Calculated properties

orthorhombic Mo2RhCo (Pmmm), ε_[001] = +3.6%, uniaxial
functional: PET-MAD-S 1.6 (machine-learned potential)
energy difference ΔE with respect to the unstrained lattice: 16.39 meV per atom
longitudinal stress in uniaxial tension (+) or compression (−): 10.66 GPa

ZnTe (F-43m), -0.5% biaxial strain in the (001) plane
functional: mBEEF
energy difference ΔE with respect to the unstrained lattice: -0.034 meV per atom
avg. in-plane stress (+ = tension): -0.421 GPa